DFT results

RuIrGa2 (#225) / TM / unit-cell volume (16 atoms) 216.5 Å³